First-principles data

r2SCAN+D3(BJ) gives monoclinic Hf2 Nb1 Te6 [C2/m] a volume of the unit cell of 537.9 Å³ and a number of atoms in the cell of 18.
r2SCAN gives tetragonal La2 O1 Y1 Zn1 [P4/mmm] a volume of the unit cell (5 atoms) of 119.8 Å³.
r2SCAN+rVV10 predicts that monoclinic B2 Cr1 F2 O3 [C2/m] has a volume of the unit cell (Z = 4) of 305.0 Å³.
PET-OMat-S (machine-learned potential) gives tetragonal Au1 Pd3 Zn4 [P4/mmm] a volume of the unit cell of 119.4 Å³, a number of atoms in the cell of 8 and a volume per atom of 14.92 Å³.